Simulation summary

- La3AlVSe7 [#173]: r²SCAN+rVV10 and HSE06 optical dielectric constant 6.99, ionic dielectric constant ε_ion 8.21, refractive index (RI) 2.64, refractive index anisotropy (Δn) 0.007, reflectivity below the band gap 0.203, optical polarizability 48.6 Å³ per formula unit
- Sc2SeS2 [#71]: HSE06 hybrid DFT optical dielectric constant 6.88, refractive index (RI) 2.62, refractive index anisotropy (Δn) 0.190, reflectivity below the band gap 0.201, optical polarizability 18.0 Å³ per formula unit
- Ba2SrSc2O6 [#139]: HSE06 hybrid DFT optical dielectric constant 3.72, refractive index (RI) 1.93, refractive index anisotropy (Δn) 0.014, reflectivity below the band gap 0.101, optical polarizability 19.9 Å³ per formula unit
- Te2SO7 [#31]: HSE06 hybrid DFT optical dielectric constant 3.67, refractive index (RI) 1.92, refractive index anisotropy (Δn) 0.025, reflectivity below the band gap 0.099, optical polarizability 16.0 Å³ per formula unit